Formula	Symmetry	Functional	Result
La₃Y₂Sb₃As	P6₃/mcm, no. 193	r²SCAN	calculated density 6.44 g/cm³; energy above the convex hull of competing phases 94 meV/atom; cohesive energy (E_coh) 4.73 eV atom⁻¹; DOS(EF) 0.37 per eV per atom
Cu₄NiO₅	C2, no. 5	r²SCAN	site magnetic moment (max.) 1.54 μ_B; saturation magnetic polarisation Js 0.00 T